{"compound": "CrGa2", "space_group": "P4/mmm", "method": "r2SCAN meta-GGA", "ρλ along the worst axis [×10⁻¹⁶ Ω m²]": 23.2}
{"compound": "Zr2FeSi", "space_group": "Amm2", "method": "r2SCAN meta-GGA", "ρλ along the worst axis [×10⁻¹⁶ Ω m²]": 63.4}
{"compound": "Sc5PtAg4", "space_group": "P4/mmm, #123", "method": "r2SCAN meta-GGA", "ρλ along the worst axis [×10⁻¹⁶ Ω m²]": 14.9}
{"compound": "Ca4AuSnN2", "space_group": "Amm2, #38", "method": "r2SCAN meta-GGA", "ρλ along the worst axis [×10⁻¹⁶ Ω m²]": 314}
{"compound": "TmPdZn", "space_group": "P-62m", "method": "r2SCAN meta-GGA", "ρλ along the worst axis [×10⁻¹⁶ Ω m²]": 19.8}
{"compound": "Sr2CaAg4Zn3", "space_group": "P-4m2, #115", "method": "r2SCAN meta-GGA", "ρλ along the worst axis [×10⁻¹⁶ Ω m²]": 23.6}
{"compound": "CuPt3O6", "space_group": "Cmmm, #65", "method": "r2SCAN+U", "ρλ along the worst axis [×10⁻¹⁶ Ω m²]": 128, "current spin polarization [%]": -25}
{"compound": "La4P2SeBr", "space_group": "P2/m, #10", "method": "r2SCAN+rVV10", "ρλ along the worst axis [×10⁻¹⁶ Ω m²]": 39.9}
{"compound": "CoPdZn2", "space_group": "P4/mmm, #123", "method": "r2SCAN meta-GGA", "ρλ along the worst axis [×10⁻¹⁶ Ω m²]": 12.5, "current spin polarization [%]": 57}
{"compound": "TiTa4W3", "space_group": "Pmmm, #47", "method": "r2SCAN meta-GGA", "ρλ along the worst axis [×10⁻¹⁶ Ω m²]": 13.5}
{"compound": "Ti3TaIn2", "space_group": "P-3m1, #164", "method": "r2SCAN meta-GGA", "ρλ along the worst axis [×10⁻¹⁶ Ω m²]": 28.7}
{"compound": "Y2ScCu4Si4", "space_group": "Immm, #71", "method": "r2SCAN meta-GGA", "ρλ along the worst axis [×10⁻¹⁶ Ω m²]": 52.6}
{"compound": "ScAu2Zn2", "space_group": "I4/mmm, #139", "method": "r2SCAN meta-GGA", "ρλ along the worst axis [×10⁻¹⁶ Ω m²]": 16.7}
{"compound": "Ag3TeSe2", "space_group": "C2/m, #12", "method": "r2SCAN+rVV10", "ρλ along the worst axis [×10⁻¹⁶ Ω m²]": 86.5}
{"compound": "Nb4SiBi2", "space_group": "I4/mcm, #140", "method": "r2SCAN meta-GGA", "ρλ along the worst axis [×10⁻¹⁶ Ω m²]": 25.9}
{"compound": "BaCa2Zn2Sn2", "space_group": "R-3m, #166", "method": "r2SCAN meta-GGA", "ρλ along the worst axis [×10⁻¹⁶ Ω m²]": 127}
{"compound": "ordered Sr1.5Ca0.5Pd", "space_group": "C2/m, #12", "method": "r2SCAN+rVV10", "ρλ along the worst axis [×10⁻¹⁶ Ω m²]": 46.2}
{"compound": "Zr6TiZn5", "space_group": "Cmmm, #65", "method": "r2SCAN meta-GGA", "ρλ along the worst axis [×10⁻¹⁶ Ω m²]": 36.0}
{"compound": "Li4CuZnGa2", "space_group": "P-4m2, #115", "method": "r2SCAN meta-GGA", "ρλ along the worst axis [×10⁻¹⁶ Ω m²]": 10.8}
{"compound": "Co2FeSi", "space_group": "P4/mmm, #123", "method": "r2SCAN meta-GGA", "ρλ along the worst axis [×10⁻¹⁶ Ω m²]": 12.6, "current spin polarization [%]": 81}
{"compound": "Y2Cu7Ga3", "space_group": "P2/m, #10", "method": "r2SCAN meta-GGA", "ρλ along the worst axis [×10⁻¹⁶ Ω m²]": 15.6}
{"compound": "SrPd4GaSn2", "space_group": "R-3m", "method": "r2SCAN meta-GGA", "ρλ along the worst axis [×10⁻¹⁶ Ω m²]": 24.9}
{"compound": "Pd2PtSe6", "space_group": "C2/m, #12", "method": "r2SCAN+rVV10", "ρλ along the worst axis [×10⁻¹⁶ Ω m²]": 218}
{"compound": "La4NiZn3", "space_group": "P4/mmm, #123", "method": "r2SCAN meta-GGA", "ρλ along the worst axis [×10⁻¹⁶ Ω m²]": 23.8}
{"compound": "Mg3In2", "space_group": "R-3m", "method": "r2SCAN meta-GGA", "ρλ along the worst axis [×10⁻¹⁶ Ω m²]": 12.4}
{"compound": "CaIrSn5", "space_group": "P4/mmm, #123", "method": "r2SCAN meta-GGA", "ρλ along the worst axis [×10⁻¹⁶ Ω m²]": 21.3}
{"compound": "Rh3AgZn4", "space_group": "P4/mmm, #123", "method": "r2SCAN meta-GGA", "ρλ along the worst axis [×10⁻¹⁶ Ω m²]": 21.5}
{"compound": "Y2NiIrIn4", "space_group": "Amm2", "method": "r2SCAN meta-GGA", "ρλ along the worst axis [×10⁻¹⁶ Ω m²]": 22.3}
{"compound": "HfTiAs2Te2", "space_group": "Imm2, #44", "method": "r2SCAN meta-GGA", "ρλ along the worst axis [×10⁻¹⁶ Ω m²]": 128}
{"compound": "TiCoAl", "space_group": "P63/mmc", "method": "r2SCAN meta-GGA", "ρλ along the worst axis [×10⁻¹⁶ Ω m²]": 93.4}
{"compound": "Hf4PtAg", "space_group": "P4/mmm, #123", "method": "r2SCAN meta-GGA", "ρλ along the worst axis [×10⁻¹⁶ Ω m²]": 32.8}
{"compound": "ZrRuB4", "space_group": "Pbam", "method": "r2SCAN meta-GGA", "ρλ along the worst axis [×10⁻¹⁶ Ω m²]": 19.7}